Formula; Space group; Method; Volume of the conventional unit cell [Å³]; Number of atoms in the cell
ScNiGe; Pnma; r²SCAN; 184.8; 12